Simulation summary

With MACE-MPA-0 (a learned potential that was trained on PBE), at its own relaxed structure and not DFT's, we obtain for TmPt2 intermetallic [Fd-3m] a ΔHf of -1.13 eV per atom.
With BLYP, we obtain for MgZr2In intermetallic [P4/mmm] (remark: doubtful: it includes the strain energy of another functional's geometry) a ΔHf of -0.15 eV per atom.
With SCAN, we obtain for Ta3W5 intermetallic [Cmmm] a ΔHf of -0.10 eV per atom.
Calculations on Rh3Si4 (rhodium silicide) [Pnma] with r2SCAN meta-GGA yield a ΔHf of -0.74 eV per atom.
Calculations on Cd4Ga6O12S [I-43m] with DFT (PBEsol) yield a ΔHf of -1.62 eV per atom.
Calculations on MoPt5 intermetallic [P-62m] with AM05 (remark: doubtful: it includes the strain energy of another functional's geometry) yield a ΔHf of -0.18 eV per atom.
With AM05, we obtain for Sn4Si3 (tin silicide) [R3m] (remark: doubtful: it includes the strain energy of another functional's geometry) a ΔHf of 0.16 eV per atom.
Calculations on Cr4VN3 (chromium vanadium nitride) [P63/mmc] with r2SCAN meta-GGA (remark: doubtful) yield a ΔHf of -0.44 eV per atom.
With r2SCAN meta-GGA, we obtain for TaNb5Si2 (tantalum niobium silicide) [P-4m2] a ΔHf of -0.39 eV per atom.
With r2SCAN meta-GGA, we obtain for CaMgSe2 [R-3m] a ΔHf of -1.87 eV per atom.
With r2SCAN meta-GGA, we obtain for Ir2O5 (iridium oxide) [C2/c] a ΔHf of -0.75 eV per atom.
With PET-OMat-S (machine-learned potential), we obtain for In4Al2N3As3 [P3m1] a ΔHf of -0.07 eV per atom.
With r2SCAN meta-GGA, we obtain for Au7Ga intermetallic [Fm-3m] a ΔHf of -0.02 eV per atom.
With r2SCAN meta-GGA, we obtain for Bi6AuO12 (bismuth gold oxide) [R-3] a ΔHf of -0.97 eV per atom.
With SevenNet-l3i5 (machine-learned potential), we obtain for Ba2CaRuO6 [I4/m] (remark: not the ground state) a ΔHf of -2.16 eV per atom.
Calculations on Ti8Al4C3O [P63/mmc] with r2SCAN meta-GGA yield a ΔHf of -1.02 eV per atom.